SrCaNi2B2N2 in P21/m by r2SCAN+rVV10 -> cell volume 196.3 Å³, number of formula units Z 2
tetragonal Sr₂ZnH₆ in I4/mmm by GGA-PBEsol -> cell volume 201.9 Å³, number of formula units Z 2, volume per atom 11.22 Å³
tetragonal BaInAlTe₄ in P4/nbm by r2SCANh+SOC -> cell volume (14 atoms) 532.9 Å³
monoclinic BaKAuF₆ in C2 by HSE03 -> cell volume (Z = 2) 356.6 Å³, volume per atom 19.81 Å³
cubic Hf₄Os₆IrGe₆ in Im3̄m by r²SCAN -> cell volume (Z = 2) 539.6 Å³
LBO (LiB₃O₅) in Pna2₁ by MS2 -> cell volume (36 atoms) 318.2 Å³
orthorhombic Pt₂AgZn in Pmm2 by rMS-RPBEl -> cell volume 60.69 Å³, number of atoms in the cell 4, volume per atom 15.17 Å³
chalcopyrite AuInTe₂ by PBEsol+D3 -> cell volume (16 atoms) 519.9 Å³
BaTiS3 in Pm-3m by HISS -> cell volume (Z = 1) 109.4 Å³
monoclinic W₂TiRuO₈ in P2/m by GGA-PBE -> cell volume 133.5 Å³, number of atoms in the cell 12
trigonal InAl₂N₃ in P3m1 by BLYP -> cell volume 77.27 Å³, number of atoms in the cell 6
tetragonal Mn₃Rh₃Sn₂ in P4mm by GGA-PBEsol -> cell volume 116.9 Å³, number of formula units Z 1
monoclinic CaCuAs₂O₇ in P2₁/c by GGA-PBEsol -> cell volume 561.9 Å³, number of atoms in the cell 44
tetragonal AgInGe₂As₄ in I4̄ by r2SCAN+rVV10 -> cell volume 392.8 Å³, number of formula units Z 2
B2 CoFe by PET-OMat-S (machine-learned potential) -> cell volume (Z = 1) 22.96 Å³, volume per atom 11.48 Å³
triclinic Tl₂SiSe₃ in P1̄ by GGA-PBEsol -> cell volume 337.0 Å³, number of atoms in the cell 12
ScAl3N4 in P3m1 by GGA-PBE -> cell volume 92.70 Å³, number of atoms in the cell 8
tetragonal Sc₂V₂SnGe in I4mm by GGA-PBEsol -> cell volume 214.4 Å³, number of formula units Z 2
orthorhombic Sc₈TaSbS₄ in Amm2 by OFR2 -> cell volume (Z = 2) 568.4 Å³
Pb4SnSe5 in I4/mmm by MACE-MPA-0 (machine-learned potential) -> cell volume (Z = 2) 594.3 Å³, volume per atom 29.71 Å³
trigonal NbSi₂C₃ in P3m1 by GGA-PBE -> cell volume 141.1 Å³, number of atoms in the cell 12
rhombohedral Sn₇S₂Se₂Te₃ in R3̄m by PET-OMat-S (machine-learned potential) -> cell volume (hexagonal axes, Z = 3) 1216 Å³
tetragonal ErFe₂Si₂ in I4/mmm by MACE-MPA-0 (machine-learned potential) -> cell volume 148.1 Å³, number of atoms in the cell 10
monoclinic Pt₅Au in P2/m by r²SCAN -> cell volume 93.78 Å³, number of formula units Z 1